BaSiN2 [Cmce] was studied in r²SCAN, where its lattice thermal conductivity along a at 300 K by the Boltzmann equation in r2SCAN equals 9.96 W/(m K), its lattice thermal conductivity along b at 300 K by the Boltzmann equation in r2SCAN equals 3.85 W/(m K), its lattice thermal conductivity along c at 300 K by the Boltzmann equation in r2SCAN equals 9.10 W/(m K), its free path beyond which half of the heat is carried at 300 K by the Boltzmann equation in r2SCAN equals 29.7 nm, its mean lattice thermal conductivity with one isotope of each element at 300 K by the Boltzmann equation in r2SCAN equals 7.69 W/(m K) and its share of the heat-carrying phonons' scattering that is by four-phonon collisions at 300 K by the Boltzmann equation in r2SCAN equals 5.4 %.

NpHg₂O₄ [P-1] was studied in r2SCAN+rVV10 (remark: without scattering by spins), where its lattice thermal conductivity along a at 300 K by the Boltzmann equation in r2SCAN equals 4.38 W/(m K), its lattice thermal conductivity along b at 300 K by the Boltzmann equation in r2SCAN equals 1.84 W/(m K), its lattice thermal conductivity along c at 300 K by the Boltzmann equation in r2SCAN equals 2.93 W/(m K), its mean lattice thermal conductivity with one isotope of each element at 300 K by the Boltzmann equation in r2SCAN equals 2.82 W/(m K) and its lattice thermal conductivity in its best direction at 300 K by the Boltzmann equation in r2SCAN equals 4.91 W/(m K).

GaNaK₂As₂ [Ibam] was studied in r2SCAN+rVV10, where its lattice thermal conductivity along a at 300 K by the Boltzmann equation in r2SCAN equals 1.99 W/(m K), its lattice thermal conductivity along b at 300 K by the Boltzmann equation in r2SCAN equals 1.22 W/(m K), its lattice thermal conductivity along c at 300 K by the Boltzmann equation in r2SCAN equals 2.71 W/(m K), its free path beyond which half of the heat is carried at 300 K by the Boltzmann equation in r2SCAN equals 18.3 nm, its mean lattice thermal conductivity with one isotope of each element at 300 K by the Boltzmann equation in r2SCAN equals 1.98 W/(m K) and its share of the heat-carrying phonons' scattering that is by four-phonon collisions at 300 K by the Boltzmann equation in r2SCAN equals 9.0 %.

Zn₃HgO₄ [Pmn2₁] was studied in r²SCAN, where its lattice thermal conductivity along a at 300 K by the Boltzmann equation in r2SCAN equals 4.65 W/(m K), its lattice thermal conductivity along b at 300 K by the Boltzmann equation in r2SCAN equals 3.48 W/(m K), its lattice thermal conductivity along c at 300 K by the Boltzmann equation in r2SCAN equals 5.41 W/(m K), its free path beyond which half of the heat is carried at 300 K by the Boltzmann equation in r2SCAN equals 13.1 nm, its mean lattice thermal conductivity with one isotope of each element at 300 K by the Boltzmann equation in r2SCAN equals 4.64 W/(m K) and its share of the heat-carrying phonons' scattering that is by four-phonon collisions at 300 K by the Boltzmann equation in r2SCAN equals 20.0 %.

Ca₄As₂S [I-42d] was studied in r2SCAN+rVV10, where its lattice thermal conductivity along a at 300 K by the Boltzmann equation in r2SCAN equals 2.13 W/(m K), its lattice thermal conductivity along b at 300 K by the Boltzmann equation in r2SCAN equals 2.13 W/(m K), its lattice thermal conductivity along c at 300 K by the Boltzmann equation in r2SCAN equals 2.60 W/(m K), its free path beyond which half of the heat is carried at 300 K by the Boltzmann equation in r2SCAN equals 9.5 nm, its mean lattice thermal conductivity with one isotope of each element at 300 K by the Boltzmann equation in r2SCAN equals 2.31 W/(m K) and its share of the heat-carrying phonons' scattering that is by four-phonon collisions at 300 K by the Boltzmann equation in r2SCAN equals 12.8 %.

Within r2SCAN+rVV10, In₂Sr₃P₄ [Pnnm] is found to have a lattice thermal conductivity along a at 300 K by the Boltzmann equation in r2SCAN of 2.11 W/(m K), a lattice thermal conductivity along b at 300 K by the Boltzmann equation in r2SCAN of 2.16 W/(m K), a lattice thermal conductivity along c at 300 K by the Boltzmann equation in r2SCAN of 4.70 W/(m K), a free path beyond which half of the heat is carried at 300 K by the Boltzmann equation in r2SCAN of 42.1 nm, a mean lattice thermal conductivity with one isotope of each element at 300 K by the Boltzmann equation in r2SCAN of 3.00 W/(m K) and a share of the heat-carrying phonons' scattering that is by four-phonon collisions at 300 K by the Boltzmann equation in r2SCAN of 10.7 %.

Within r²SCAN, CaIn2F8 [C2/m] is found to have a lattice thermal conductivity along a at 300 K by the Boltzmann equation in r2SCAN of 2.66 W/(m K), a lattice thermal conductivity along b at 300 K by the Boltzmann equation in r2SCAN of 2.51 W/(m K), a lattice thermal conductivity along c at 300 K by the Boltzmann equation in r2SCAN of 1.96 W/(m K), a free path beyond which half of the heat is carried at 300 K by the Boltzmann equation in r2SCAN of 8.6 nm, a mean lattice thermal conductivity with one isotope of each element at 300 K by the Boltzmann equation in r2SCAN of 2.31 W/(m K) and a share of the heat-carrying phonons' scattering that is by four-phonon collisions at 300 K by the Boltzmann equation in r2SCAN of 24.4 %.

GeS2 [I-42d] was studied in r²SCAN, where its lattice thermal conductivity along a at 300 K by the Boltzmann equation in r2SCAN equals 6.57 W/(m K), its lattice thermal conductivity along b at 300 K by the Boltzmann equation in r2SCAN equals 6.57 W/(m K), its lattice thermal conductivity along c at 300 K by the Boltzmann equation in r2SCAN equals 8.96 W/(m K), its free path beyond which half of the heat is carried at 300 K by the Boltzmann equation in r2SCAN equals 37.4 nm, its mean lattice thermal conductivity with one isotope of each element at 300 K by the Boltzmann equation in r2SCAN equals 7.58 W/(m K) and its share of the heat-carrying phonons' scattering that is by four-phonon collisions at 300 K by the Boltzmann equation in r2SCAN equals 13.3 %.

Within r²SCAN, T2-Al₂MgC₂ is found to have a lattice thermal conductivity along a at 300 K by the Boltzmann equation in r2SCAN of 21.95 W/(m K), a lattice thermal conductivity along b at 300 K by the Boltzmann equation in r2SCAN of 21.95 W/(m K), a lattice thermal conductivity along c at 300 K by the Boltzmann equation in r2SCAN of 14.36 W/(m K), a free path beyond which half of the heat is carried at 300 K by the Boltzmann equation in r2SCAN of 28.5 nm, a mean lattice thermal conductivity with one isotope of each element at 300 K by the Boltzmann equation in r2SCAN of 19.90 W/(m K) and a share of the heat-carrying phonons' scattering that is by four-phonon collisions at 300 K by the Boltzmann equation in r2SCAN of 7.9 %.

MgCd2S3 [Cmc21] was studied in r2SCAN+rVV10, where its lattice thermal conductivity along a at 300 K by the Boltzmann equation in r2SCAN equals 5.64 W/(m K), its lattice thermal conductivity along b at 300 K by the Boltzmann equation in r2SCAN equals 6.14 W/(m K), its lattice thermal conductivity along c at 300 K by the Boltzmann equation in r2SCAN equals 6.94 W/(m K), its free path beyond which half of the heat is carried at 300 K by the Boltzmann equation in r2SCAN equals 148.7 nm, its mean lattice thermal conductivity with one isotope of each element at 300 K by the Boltzmann equation in r2SCAN equals 6.38 W/(m K) and its share of the heat-carrying phonons' scattering that is by four-phonon collisions at 300 K by the Boltzmann equation in r2SCAN equals 20.0 %.

Within r²SCAN, sulvanite-type NbCu₃Se₄ is found to have a lattice thermal conductivity along a at 300 K by the Boltzmann equation in r2SCAN of 5.63 W/(m K), a lattice thermal conductivity along b at 300 K by the Boltzmann equation in r2SCAN of 5.63 W/(m K), a lattice thermal conductivity along c at 300 K by the Boltzmann equation in r2SCAN of 5.63 W/(m K), a free path beyond which half of the heat is carried at 300 K by the Boltzmann equation in r2SCAN of 91.5 nm, a mean lattice thermal conductivity with one isotope of each element at 300 K by the Boltzmann equation in r2SCAN of 5.72 W/(m K) and a share of the heat-carrying phonons' scattering that is by four-phonon collisions at 300 K by the Boltzmann equation in r2SCAN of 11.3 %.

Cd₂AsI [Pbam] was studied in r2SCAN+rVV10, where its lattice thermal conductivity along a at 300 K by the Boltzmann equation in r2SCAN equals 0.77 W/(m K), its lattice thermal conductivity along b at 300 K by the Boltzmann equation in r2SCAN equals 0.45 W/(m K), its lattice thermal conductivity along c at 300 K by the Boltzmann equation in r2SCAN equals 0.97 W/(m K), its free path beyond which half of the heat is carried at 300 K by the Boltzmann equation in r2SCAN equals 14.7 nm, its mean lattice thermal conductivity with one isotope of each element at 300 K by the Boltzmann equation in r2SCAN equals 0.73 W/(m K) and its share of the heat-carrying phonons' scattering that is by four-phonon collisions at 300 K by the Boltzmann equation in r2SCAN equals 26.5 %.

Within r2SCAN+rVV10, In₂CuPS₂ [I-4m2] is found to have a lattice thermal conductivity along a at 300 K by the Boltzmann equation in r2SCAN of 9.91 W/(m K), a lattice thermal conductivity along b at 300 K by the Boltzmann equation in r2SCAN of 9.91 W/(m K), a lattice thermal conductivity along c at 300 K by the Boltzmann equation in r2SCAN of 6.46 W/(m K), a free path beyond which half of the heat is carried at 300 K by the Boltzmann equation in r2SCAN of 156.1 nm, a mean lattice thermal conductivity with one isotope of each element at 300 K by the Boltzmann equation in r2SCAN of 8.79 W/(m K) and a share of the heat-carrying phonons' scattering that is by four-phonon collisions at 300 K by the Boltzmann equation in r2SCAN of 21.2 %.

Within r²SCAN, NaCl-type LiH is found to have a lattice thermal conductivity along a at 300 K by the Boltzmann equation in r2SCAN of 22.56 W/(m K), a lattice thermal conductivity along b at 300 K by the Boltzmann equation in r2SCAN of 22.56 W/(m K), a lattice thermal conductivity along c at 300 K by the Boltzmann equation in r2SCAN of 22.56 W/(m K), a free path beyond which half of the heat is carried at 300 K by the Boltzmann equation in r2SCAN of 23.1 nm, a mean lattice thermal conductivity with one isotope of each element at 300 K by the Boltzmann equation in r2SCAN of 26.95 W/(m K) and a share of the heat-carrying phonons' scattering that is by four-phonon collisions at 300 K by the Boltzmann equation in r2SCAN of 15.1 %. When it is measured, the thermal conductivity is 0.15 W/(cm K) (rocksalt, 298 K) and the thermal conductivity is 14.3 W/(m K) (single crystal, 300 K).

AlGeAs [R3m] was studied in r²SCAN, where its lattice thermal conductivity along a at 300 K by the Boltzmann equation in r2SCAN equals 53.39 W/(m K), its lattice thermal conductivity along b at 300 K by the Boltzmann equation in r2SCAN equals 53.39 W/(m K), its lattice thermal conductivity along c at 300 K by the Boltzmann equation in r2SCAN equals 32.42 W/(m K), its free path beyond which half of the heat is carried at 300 K by the Boltzmann equation in r2SCAN equals 212.3 nm, its mean lattice thermal conductivity with one isotope of each element at 300 K by the Boltzmann equation in r2SCAN equals 49.64 W/(m K) and its share of the heat-carrying phonons' scattering that is by four-phonon collisions at 300 K by the Boltzmann equation in r2SCAN equals 10.2 %.

SrMo₂O₁₂P₂ [P2₁/c] was studied in r²SCAN, where its lattice thermal conductivity along a at 300 K by the Boltzmann equation in r2SCAN equals 2.87 W/(m K), its lattice thermal conductivity along b at 300 K by the Boltzmann equation in r2SCAN equals 1.39 W/(m K), its lattice thermal conductivity along c at 300 K by the Boltzmann equation in r2SCAN equals 1.64 W/(m K), its free path beyond which half of the heat is carried at 300 K by the Boltzmann equation in r2SCAN equals 10.4 nm, its mean lattice thermal conductivity with one isotope of each element at 300 K by the Boltzmann equation in r2SCAN equals 1.96 W/(m K) and its share of the heat-carrying phonons' scattering that is by four-phonon collisions at 300 K by the Boltzmann equation in r2SCAN equals 12.4 %.

Within r2SCAN+rVV10, Ga₂Mg₃Se₆ [R3] is found to have a lattice thermal conductivity along a at 300 K by the Boltzmann equation in r2SCAN of 4.14 W/(m K), a lattice thermal conductivity along b at 300 K by the Boltzmann equation in r2SCAN of 4.14 W/(m K), a lattice thermal conductivity along c at 300 K by the Boltzmann equation in r2SCAN of 4.47 W/(m K), a free path beyond which half of the heat is carried at 300 K by the Boltzmann equation in r2SCAN of 81.6 nm, a mean lattice thermal conductivity with one isotope of each element at 300 K by the Boltzmann equation in r2SCAN of 4.32 W/(m K) and a share of the heat-carrying phonons' scattering that is by four-phonon collisions at 300 K by the Boltzmann equation in r2SCAN of 8.0 %.

Within r²SCAN, wurtzite AlN [P63mc] is found to have a lattice thermal conductivity along a at 300 K by the Boltzmann equation in r2SCAN of 341.64 W/(m K), a lattice thermal conductivity along b at 300 K by the Boltzmann equation in r2SCAN of 341.64 W/(m K), a lattice thermal conductivity along c at 300 K by the Boltzmann equation in r2SCAN of 308.54 W/(m K), a free path beyond which half of the heat is carried at 300 K by the Boltzmann equation in r2SCAN of 261.9 nm, a mean lattice thermal conductivity with one isotope of each element at 300 K by the Boltzmann equation in r2SCAN of 330.93 W/(m K) and a share of the heat-carrying phonons' scattering that is by four-phonon collisions at 300 K by the Boltzmann equation in r2SCAN of 2.0 %. As measured, it has a thermal conductivity of 285 W/(m K) (hexagonal) and a thermal conductivity of 170 W/(m K) (manufacturer's data).

Within r2SCAN+rVV10, NdScTe3 [Cmcm] (remark: without scattering by electrons) is found to have a lattice thermal conductivity along a at 300 K by the Boltzmann equation in r2SCAN of 3.04 W/(m K), a lattice thermal conductivity along b at 300 K by the Boltzmann equation in r2SCAN of 1.41 W/(m K), a lattice thermal conductivity along c at 300 K by the Boltzmann equation in r2SCAN of 1.75 W/(m K), a mean lattice thermal conductivity with one isotope of each element at 300 K by the Boltzmann equation in r2SCAN of 2.10 W/(m K) and a lattice thermal conductivity in its best direction at 300 K by the Boltzmann equation in r2SCAN of 3.04 W/(m K).